1. Fe2WO6 [P42/mnm, tetragonal]: r2SCAN+U mass density 6.73 g/cm3, E_compound − E_competing phases 13 meV per atom